DFT results

TASK predicts that orthorhombic Ag1 Cl1 F3 H1 Sr3 in Imm2, No. 44 has a theoretical band gap of 2.13 eV.

r²SCAN predicts that monoclinic Cr1 Si4 V1 in P2, No. 3 has a calculated density of 4.93 g/cc, an energy relative to competing phases of 23 meV/atom, a cohesion energy of 4.81 eV/atom and an electronic DOS g(E_F) of 0.28 per eV per atom.

HSE06 with spin–orbit coupling gives n-type conduction in monoclinic ordered AgGaSe₁.₅S₀.₅ in C2, No. 5 a thermoelectric power at 300 K and a carrier density of 1e+18 cm⁻³ of -246 μV K⁻¹, a thermoelectric power at 300 K and a carrier density of 1e+19 cm⁻³ of -89 μV K⁻¹ and a thermoelectric power at 300 K and a carrier density of 1e+20 cm⁻³ of -24 μV K⁻¹.

HSE predicts that orthorhombic O17 Pb15 Ti1 in Pmm2, No. 25 has a theoretical band gap of 1.93 eV.

r²SCAN gives orthorhombic Be1 Cd2 Se1 Te3 Zn1 in Amm2, No. 38 a volume per atom of 28.6 Å3/atom.

r²SCAN predicts that orthorhombic Ag1 Cu1 Zr2 in Pmma, No. 51 has an E_form of -0.09 eV/atom.

r²SCAN gives tetragonal Al2 Os2 Si1 in I4/mmm, No. 139 a net spin moment of 0.00 μ_B/atom.

r2SCAN+U and HSE06 predicts that dittmarite-type KNiPO₄·H₂O has a largest ω_LO among the polar modes of 3570 cm^-1.

r²SCAN predicts that Pd5Se8 in F-43m has a real dielectric function ε_1(633 nm) of -0.82 and an ε_2 at 633 nm of 24.

r2SCAN+rVV10 gives triclinic C₁₂H₁₈Br₆ in P-1, No. 2 an E_above_hull of 74 meV/atom, a cohesion energy of 4.11 eV/atom and a calculated density of 2.51 g/cc.

PET-OMat-S+D3(BJ) (machine-learned potential) predicts that a sheet of H4NI in P4/nmm (2 layers) has an energy of cleavage of 0.31 J/m^2.

phonons alone in r2SCAN, at 300 K predicts that C54 TiSi₂ (spin-orbit: if heavy) has a ρ_ph(300 K) from r2SCAN with any SOC correction of 11.13 μΩ·cm and an electron MFP at 300 K (r²SCAN, incl. SOC correction if any) of 12.2 nm.

r2SCAN+rVV10 gives triclinic C₃₀H₂₂N₆ in P-1, No. 2 an average Bader charge of C of 0.19 e, an average Bader charge of H of 0.11 e and an average Bader charge of N of -1.35 e.

r²SCAN predicts that the (20-1) surface of Hf5S8 in C2/m (ending in half a plane of Hf over 4 S) has an E_surf of 0.67 J/m^2.

r2SCAN+rVV10 predicts that orthorhombic Ag1 Br2 Cl2 Rb2 in Pmm2, No. 25 has an electric field gradient V_zz at Cl of 13.3 ×10²¹ V/m², a Cl quadrupolar asymmetry parameter η_Q of 0.17, a magnitude of the Cl quadrupole coupling constant of 26.3 MHz and a highest zero-field quadrupole resonance frequency of the Cl nuclei of 13.2 MHz.

HSEsol gives monoclinic ordered NbReS₃.₅Te₀.₅ in Pm, No. 6 a theoretical direct gap E_g,dir of 1.610 eV.

r2SCAN+rVV10 predicts that monoclinic O4 Pt1 in C2/m, No. 12 has an atomisation energy per atom including spin-orbit effects of 3.79 eV/atom.

r2SCAN with spin–orbit coupling predicts that monoclinic Bi2 Se3 in P2₁/m, No. 11 (remark: The undoped crystal's own electrons and holes change the coefficient by 10 μV/K or more up to 10¹⁹ per cm³ at 600 K and up to 10²⁰ at 900 K, and the second set's often at heavier doping and lower temperature too. Those values, of which some even have their sign reversed, hang on the gap, and on giving electrons and holes the same relaxation time. r2SCAN usually makes a gap too narrow. HSE06 gives these bands a gap of 0.62 eV) has an intrinsic conductivity normalised by the relaxation time τ at 300 K of 0.00030 ×10¹⁸ per Ω m s, an intrinsic conductivity normalised by the relaxation time τ at 600 K of 0.075 ×10¹⁸ per Ω m s and an intrinsic conductivity normalised by the relaxation time τ at 900 K of 0.60 ×10¹⁸ per Ω m s.

N12 gives cubic In1 Ir1 Mg1 Ti1 in F-43m, No. 216 a m_e* of 2.14 m_0.

r²SCAN gives the a-Hf₀.₆P₀.₄O₂.₂/silicon heterojunction (remark: a learned potential made the glass; this method failed its lab check) an insulator density of 5.440 g/cc and an optical dielectric constant of the insulator of 2.967.

r2SCAN+rVV10 predicts that triclinic C₇H₁₀OS₄Si in P-1, No. 2 has an E(VB) − E(VB−1) of 0.01 eV.

r²SCAN predicts that wurtzite-stannite Cu₂HgSiSe₄ has an orientationally averaged static dielectric constant ε(0) of 15.1, an average polar phonon energy of 16 meV and a mean phonon frequency of 20 meV.

GGA-PBEsol predicts that rhombohedral Li1 N1 Se1 Th1 in R-3m, No. 166 has a softest optical mode frequency at q = 0 (negative if unstable) of 82.52 cm^-1, an ε_∞ (isotropic average) of 6.857 and a n_avg (long-wavelength limit, mean over directions) of 2.619.

r²SCAN predicts that the (10-2) face of monoclinic Cu1 Nb2 O6 in C2/c, No. 15 has an E_surf of 0.58 J/m^2.